CrCoNiGa (F4̄3m, no. 216) by PBE -> density ρ 8.23 g/cc, E_hull (compound itself excluded from the hull) 89 meV atom⁻¹, cohesive energy of the solid 4.24 eV per atom, density of states at the Fermi level 0.57 per eV per atom
CoOF (Pmmn, no. 59) by r2SCAN+U+rVV10 -> magnetization M 0.00 μ_B/atom
Na₅Al₂P (P6̄m2, no. 187) by LAK -> density ρ 1.82 g/cc, E_hull (compound itself excluded from the hull) 46 meV atom⁻¹, density of states at the Fermi level 0.04 per eV per atom
Ba₃TaVO₈ (R3m, no. 160) by r2SCAN -> formation enthalpy -3.19 eV per atom
CaPb3Br8 (Pm-3m) by r2SCAN+rVV10 -> density ρ 5.65 g/cc, E_hull (compound itself excluded from the hull) 54 meV atom⁻¹, cohesive energy of the solid 3.26 eV per atom
LiCaPtSn (F4̄3m, no. 216) by r2SCAN -> density ρ 7.80 g/cc, E_hull (compound itself excluded from the hull) 62 meV atom⁻¹, cohesive energy of the solid 3.91 eV per atom, density of states at the Fermi level 0.45 per eV per atom
Mg₄Pt₅ZnGe₅ (I4̄m2, no. 119) by r2SCAN -> solar absorptance of a flat surface 25 %, −ε′/ε″ (633 nm) 2.52, reflectance at 633 nm 83 %, visible light transmission (VLT) at 10 nm film thickness 57 %, ΔR between polarizations at 633 nm 1 points, ratio of the two largest principal plasma energies (smaller/larger) 1
NaNCO (R3m, no. 160), +0.75% isotropic strain within the (0001) plane by PBEsol -> effective mass of electrons 0.65 m_0
Mg₂ZnO₃ (P6̄m2, no. 187), +1% biaxial (0001) strain at constant perpendicular cell length by PBE -> harmonic average of the effective mass of holes over crystal directions 1.762 m_0, energy difference ΔE with respect to the unstrained lattice 1.858 meV atom⁻¹, mean in-plane stress (negative in compression) 2.826 GPa
Na₂CuAu₃ (R3̄m, no. 166) by r2SCAN -> atomic volume 18.8 Å^3/atom
MnRuBr₆ (C2, no. 5) by r2SCAN+U+rVV10 -> density ρ 4.78 g/cc, E_hull (compound itself excluded from the hull) -6 meV atom⁻¹
monoclinic ZrO₂ (P2₁/c, no. 14), pressure: 3 GPa by TASK -> effective mass of electrons 1.38 m_0